Simulation summary

crystal	symmetry	system	functional	result
orthorhombic VYO₃	-	Y 3d core-level photoemission, reference: yttrium, in space group 194	DFT (r2SCAN)	binding energy EB (E_VBM = 0) 157.45 eV; core-level binding energy shift 1.65 eV; initial-state shift -0.33 eV; final-state relaxation component of ΔBE 1.98 eV
CuAu-type InCuS₂	-	S 2p3/2 core-level photoemission	hybrid DFT (HSE06)	binding energy EB (E_VBM = 0) 161.25 eV
Sr₂P₂S₆	P2₁/c, #14	Sr 3d core-level photoemission, reference: strontium, in space group 225	DFT (r2SCAN)	binding energy EB (E_VBM = 0) 132.68 eV; core-level binding energy shift -1.52 eV; initial-state shift -2.89 eV; final-state relaxation component of ΔBE 1.37 eV
pyrochlore Nb₂Ca₂O₇	-	O 1s core-level photoemission, reference: IrO2, in space group 136	DFT (r2SCAN)	binding energy EB (E_VBM = 0) 528.76 eV; core-level binding energy shift -1.24 eV; initial-state shift -2.48 eV; final-state relaxation component of ΔBE 1.24 eV